DFT results

* Au$_{8}$BiSr$_{2}$ (space group C2/m, no. 12): r2SCAN electric field gradient (EFG) V$_{zz}$ at strontium nuclei 3.58 ×10²¹ V/m², η$_{Q}$(Sr) 0.78, magnitude of C$_{Q}$(Sr) 26.4 MHz, highest pure quadrupole resonance frequency of strontium 4.17 MHz, electric field gradient (EFG) V$_{zz}$ at bismuth nuclei -45.0 ×10²¹ V/m², η$_{Q}$(Bi) 0.19
* AgCuSe$_{2}$ (space group C2/m, no. 12): r2SCAN electric field gradient (EFG) V$_{zz}$ at silver nuclei -13.8 ×10²¹ V/m², η$_{Q}$(Ag) 0.12, electric field gradient (EFG) V$_{zz}$ at copper nuclei -2.53 ×10²¹ V/m², η$_{Q}$(Cu) 0.50, magnitude of C$_{Q}$(Cu) 13.4 MHz, highest pure quadrupole resonance frequency of copper 7.00 MHz
* Fe$_{3}$Ir$_{12}$Mn (space group P4/mmm, no. 123): r2SCAN electric field gradient (EFG) V$_{zz}$ at manganese nuclei -1.43 ×10²¹ V/m², η$_{Q}$(Mn) 0.14, magnitude of C$_{Q}$(Mn) 11.4 MHz, highest pure quadrupole resonance frequency of manganese 3.42 MHz
* BaNiS$_{2}$ (space group Cmcm, no. 63): r2SCAN electric field gradient (EFG) V$_{zz}$ at barium nuclei -10.0 ×10²¹ V/m², η$_{Q}$(Ba) 0.70, magnitude of C$_{Q}$(Ba) 57.2 MHz, highest pure quadrupole resonance frequency of barium 30.8 MHz, electric field gradient (EFG) V$_{zz}$ at nickel nuclei -14.8 ×10²¹ V/m², η$_{Q}$(Ni) 0.23
* BiSe$_{7}$Sn$_{5}$ (space group Cmcm, no. 63): r2SCAN+rVV10 electric field gradient (EFG) V$_{zz}$ at bismuth nuclei -9.53 ×10²¹ V/m², η$_{Q}$(Bi) 0.47, magnitude of C$_{Q}$(Bi) 97.2 MHz, highest pure quadrupole resonance frequency of bismuth 15.9 MHz
* C2H5O5P (space group P212121): r2SCAN+rVV10 electric field gradient (EFG) V$_{zz}$ at phosphorus nuclei -2.73 ×10²¹ V/m², η$_{Q}$(P) 0.77
* Hf3Pd2Zn3 (space group P-62m): r2SCAN electric field gradient (EFG) V$_{zz}$ at hafnium nuclei 20.3 ×10²¹ V/m², η$_{Q}$(Hf) 0.40, magnitude of C$_{Q}$(Hf) 1658 MHz, highest pure quadrupole resonance frequency of hafnium 350 MHz, electric field gradient (EFG) V$_{zz}$ at palladium nuclei 7.85 ×10²¹ V/m², η$_{Q}$(Pd) 0.00
* CdZnTe2 (space group P3m1): r2SCAN+rVV10 electric field gradient (EFG) V$_{zz}$ at cadmium nuclei -0.68 ×10²¹ V/m², η$_{Q}$(Cd) 0.00, electric field gradient (EFG) V$_{zz}$ at zinc nuclei -0.43 ×10²¹ V/m², η$_{Q}$(Zn) 0.00, magnitude of C$_{Q}$(Zn) 1.26 MHz, highest pure quadrupole resonance frequency of zinc 0.379 MHz